r2SCAN+D3(BJ) run on tantalum palladium nickel telluride TaPdNiTe3 (No. 11), atomically thin sheet, 2 layers finished: mean distance to the nearest neighbour = 2.578 Å, height between the outermost atoms = 11.00 Å, mean spacing of the layers = 6.976 Å
DFT-r2SCAN run on Fe3Pt4Ni2 intermetallic (No. 12), (1 0 0) facet, 15.7 Å film finished: mean distance to the nearest neighbour = 2.553 Å, distance between the film's outermost nuclei = 14.36 Å, shortest distance between two atoms = 2.429 Å
DFT-r2SCAN run on Mg5Au (P4/mmm), on the lattice of Mg5Ni finished: mean distance to the nearest neighbour = 2.913 Å, mean distance from the Au site to its 8 nearest neighbours = 2.758 Å
DFT-PBEsol run on YPdNiIn intermetallic, thin (110)-oriented layer, about 9 Å thick, with Sn for the outermost In finished: mean distance to the nearest neighbour = 2.665 Å, height between the outermost atoms = 7.548 Å, distance from a replaced site to the nearest atom of the rest of the film = 2.660 Å
DFT-HSE06 run on high-pressure clinoenstatite (magnesium metasilicate), +5.4% shear strain between [001] and [010] finished: mean distance to the nearest neighbour = 1.694 Å, shortest distance from O to its first shell of neighbours = 1.584 Å, longest distance from O to its first shell of neighbours = 1.691 Å
DFT-r2SCAN run on MgAu2GeO4 (I-4), on the lattice of MgAg2GeO4 finished: mean distance to the nearest neighbour = 1.936 Å, mean distance from the Au site to its 4 nearest neighbours = 2.396 Å
DFT-r2SCAN run on Y2S2Se (No. 71), +4.5% shear strain between [010] and [100] finished: mean distance to the nearest neighbour = 2.754 Å, shortest distance from S to its first shell of neighbours = 2.725 Å, longest distance from S to its first shell of neighbours = 2.728 Å
DFT-PBEsol run on strontium hexafluorotitanate (No. 166), on the lattice of SrCrF6 finished: mean distance to the nearest neighbour = 1.955 Å, mean distance from the Ti site to its 6 nearest neighbours = 1.859 Å
DFT-r2SCAN run on anti-CdI2-type Ti2O (P-3m1), +2% uniaxial strain along [1-100], other dimensions held finished: mean distance to the nearest neighbour = 2.140 Å, shortest distance from Ti to its first shell of neighbours = 2.140 Å, longest distance from Ti to its first shell of neighbours = 2.171 Å
DFT-HSE06 run on SrPtO3 (Imma), +2% biaxial strain in the (100) plane, other dimensions held finished: mean distance to the nearest neighbour = 2.129 Å, shortest distance from Pt to its first shell of neighbours = 2.046 Å, longest distance from Pt to its first shell of neighbours = 2.068 Å
DFT-PBEsol run on germylrubidium (No. 160), on the lattice of CsGeH3 finished: mean distance to the nearest neighbour = 1.920 Å, mean distance from the Rb site to its 12 nearest neighbours = 3.270 Å
DFT-r2SCAN run on Hf3Ti3CoSeS (No. 174), +1.6% biaxial strain in the (0001) plane, other dimensions held finished: mean distance to the nearest neighbour = 2.591 Å, shortest distance from Se to its first shell of neighbours = 2.780 Å, longest distance from Se to its first shell of neighbours = 2.812 Å
DFT-r2SCAN run on SrAuAl intermetallic (No. 62), on the lattice of CaAuAl finished: mean distance to the nearest neighbour = 2.739 Å, mean distance from the Sr site to its 16 nearest neighbours = 3.383 Å
DFT-PBEsol run on Eu2Cu2SiGe (No. 187), on the lattice of Ca2Cu2SiGe finished: mean distance to the nearest neighbour = 2.611 Å, mean distance from the Eu site to its 12 nearest neighbours = 3.111 Å
DFT-r2SCAN run on In4P2AsSb(11-20) surface (No. 156), 4.3 Å film finished: mean distance to the nearest neighbour = 2.554 Å, distance between the film's outermost nuclei = 3.226 Å, shortest distance between two atoms = 2.486 Å
DFT-r2SCAN run on AuIn2 (Fm-3m), +1.5% uniaxial strain along [110], other dimensions held finished: mean distance to the nearest neighbour = 2.855 Å, shortest distance from Au to its first shell of neighbours = 2.855 Å, longest distance from Au to its first shell of neighbours = 2.868 Å
DFT-r2SCAN run on niobium platinum silicide NbPtSi (No. 186), on the lattice of HfPtSi finished: mean distance to the nearest neighbour = 2.592 Å, mean distance from the Nb site to its 14 nearest neighbours = 3.000 Å
DFT-PBEsol run on Ti6MoCo5 intermetallic (No. 71), (0 0 1) facet, 18.8 Å film finished: mean distance to the nearest neighbour = 2.499 Å, distance between the film's outermost nuclei = 16.84 Å, shortest distance between two atoms = 2.352 Å
DFT-r2SCAN run on strontium gold nitride Sr2AuN (No. 160), (11-20) facet, 5.7 Å film finished: mean distance to the nearest neighbour = 2.541 Å, distance between the film's outermost nuclei = 3.919 Å, shortest distance between two atoms = 2.321 Å
DFT-PBEsol run on strontium aluminum tantalate (No. 87), on the lattice of Sr2AlBiO6 finished: mean distance to the nearest neighbour = 2.121 Å, mean distance from the Ta site to its 6 nearest neighbours = 2.006 Å
DFT-PBEsol run on yttrium manganese carbide YMn2C2 (No. 139), on the lattice of YMn2B2 finished: mean distance to the nearest neighbour = 2.128 Å, mean distance from the C site to its 5 nearest neighbours = 2.128 Å
r2SCAN+D3(BJ) run on BiSbSe2Te (No. 160), atomically thin sheet, 2 layers finished: mean distance to the nearest neighbour = 2.898 Å, height between the outermost atoms = 17.10 Å, mean spacing of the layers = 9.906 Å
DFT-r2SCAN run on strontium chromium fluoride SrCrF6 (No. 149), on the lattice of SrMoF6 finished: mean distance to the nearest neighbour = 1.921 Å, mean distance from the Cr site to its 6 nearest neighbours = 1.837 Å
DFT-r2SCAN run on Rb3WO3F3 (No. 146), +3% shear strain between [1-100] and [11-20] finished: mean distance to the nearest neighbour = 2.172 Å, shortest distance from F to its first shell of neighbours = 2.084 Å, longest distance from F to its first shell of neighbours = 2.096 Å